When ordered Sr0.5Ca0.5SnO3(100) (Pmn21) (SrCaO2-terminated, with 2 O beneath, from the bulk band edges) is calculated with DFT-HSE06, the E_vac − E_CBM is 1.64 eV. We ran r2SCAN+rVV10 on ordered Mg0.5Hg0.25Zn0.25Se(102) (I-42m) (Mg2HgZnSe4-terminated, with Mg2HgZnSe4 beneath, from the bulk band edges) and found that its E_vac − E_CBM is 4.57 eV. When BaYCuSe3(130) (Cmcm) (Cu-terminated, with Ba beneath, from the bulk band edges) is calculated with DFT-HSE06, the E_vac − E_CBM is 2.73 eV. When Ra2PdO3(010) (Immm) (8.2 Å thick film) is calculated with DFT-PBEsol, the E_vac − E_CBM is 2.72 eV. We ran DFT-HSE06 on K2NiF4-type dibarium stannate(100) (6.2 Å thick film) and found that its E_vac − E_CBM is 1.63 eV. We ran DFT-HSE06 on the (10-1) surface of Ca2HfSnN4 (P2/m) (ending in N over CaSn, from the bulk band edges) and found that its E_vac − E_CBM is 1.98 eV. When the (10-11) surface plane of tristrontium diarsenate (Sr3(AsO4)2) (R-3m) (terminated by a half layer of Sr, with Sr and O beneath, from the bulk band edges) is calculated with DFT-r2SCAN, the E_vac − E_CBM is 0.22 eV. We ran DFT-HSE06 on rock-salt NaCl(210) (Fm-3m) (terminated by a half layer of NaCl, with NaCl beneath, from the bulk band edges) and found that its E_vac − E_CBM is 1.07 eV. Experimentally, NaCl (rock salt, Fm-3m) has a surface electron affinity of 0.5 eV (single crystal, from lowering of Na work function at Na colloids in NaCl, photoconductivity versus photoemission threshold).